Computed values

r²SCAN+rVV10 run on AgCuZnSiTe4 (space group I-4) finished: mean Bader charge (Ag) = 0.10 e, mean Bader charge (Cu) = 0.21 e, mean Bader charge (Zn) = 0.59 e, mean Bader charge (Si) = 0.83 e, mean Bader charge (Te) = -0.43 e
DFT-r2SCAN run on Ba3AlSb2O9 (space group P-3m1) finished: formation energy = -2.51 eV per atom
DFT-HSE06 run on TlMnPuS3 (space group P21/m) finished: calculated least direct gap = 2.39 eV
r²SCAN+rVV10 run on CdSnAs2(100) with a cubic CuI(100) overlayer, fit 2 finished: work of separation = 0.89 J/m², shortest distance across = 2.31 Å
DFT-r2SCAN run on Li2AsHS4 (space group Pmn21) finished: electron density of states mass = 1.5 m_e, effective density of conduction states at 300 K = 4.5e+19 per cm³, distance to the next conduction band = 0.04 eV, hole mass = 1.5 m_e, hole density of states mass = 1.5 m_e, effective density of valence states at 300 K = 4.8e+19 per cm³
DFT-r2SCAN run on CaAsP2 (space group P-1), at 300 K finished: cubic forces at classical thermal displacements percent of harmonic = 18, four phonon percent of heat carrying phonons scattering = 6, tunnelling percent of conductivity = 2
DFT-r2SCAN run on La2GaSn2 (space group C2/m) finished: elastic constant (C44) = 61.4 GPa, elastic constant (C55) = 22.6 GPa, elastic constant (C66) = 26.4 GPa, elastic constant (C15) = -13.8 GPa, elastic constant (C25) = 4.9 GPa, elastic constant (C35) = -11.7 GPa
DFT-r2SCAN run on Pt2NiGa (space group Fmmm) finished: shear modulus = 70 GPa, Young's modulus = 190 GPa